At the DFT-PBE level, the δ-SnAu (101̄0) surface (11.3 Å film) shows a workfunction of 4.1 eV.

According to DFT-PBE, the (100) surface of Ru5Ni in Pmn21 (5.4 Å film) has a workfunction of 4.5 eV.

At the DFT-PBE level, the (001) facet of Nb-Rh compound NbRh in Pmma, No. 51 shows a workfunction of 4.5 eV.

According to DFT-r2SCAN, the (110) surface of rock-salt NbC in Fm-3m (11.0 Å film) has a workfunction of 3.8 eV. When NbC (Fm-3m) is measured, the work function is 3.8 eV.

At the DFT-PBEsol level, the niobium digermanide (001) surface in I4/mmm, No. 139 (8.5 Å film) shows a workfunction of 4.2 eV.

According to WC, the (010) facet of yttrium manganese aluminum antimonide Y₂Mn₂AlSb in Amm2, No. 38 (7.9 Å film) has a workfunction of 3.4 eV.

According to r²SCAN+rVV10, the (211) facet of Au-Hf-Al compound Au₂HfAl in Fm3̄m, No. 225 has a workfunction of 4.2 eV.

According to DFT-PBEsol, a (0001) film of Al3Ni2 (about 10 Å thick) has a workfunction of 4.1 eV.

At the DFT-r2SCAN level, the Hf₆CN₅ (100) surface in C2/m, No. 12 (20.3 Å film) shows a workfunction of 2.1 eV.

At the DFT-PBE level, a (001)-oriented film of Ta₃GeSi₅ (about 13 Å thick ({0001} on the underlying hexagonal axes), with Sn for the outermost Si) shows a workfunction of 4.2 eV.

At the DFT-r2SCAN level, the tetragonal tungsten monoboride (110) surface (5.5 Å film) shows a workfunction of 4.7 eV.

At the HSE03 level, a free-standing 2D crystal of hafnium zirconium tin selenide HfZrSn₂Se₈ (-2.4% uniaxial strain in its plane, at right angles to a shortest lattice vector) (remark: doubtful: the step to a band edge, which was taken from another method's bands, may not hold here) shows a workfunction of 6.1 eV.

According to DFT-r2SCAN, the (111) surface of WIr3 in Pm-3m has a workfunction of 5.4 eV.

According to AM05, a S dopant on an I site (S_{I}) in a sheet of TlLuPI (25% S) (remark: doubtful) has a workfunction of 5.2 eV.

According to DFT-r2SCAN, the (111) facet of Mg-Zr-Al compound MgZrAl₂ in P4/mmm, No. 123 has a workfunction of 4.3 eV.

At the DFT-r2SCAN level, the (112) surface of LaNi2Si2 in I4/mmm (no spin) shows a workfunction of 3.8 eV.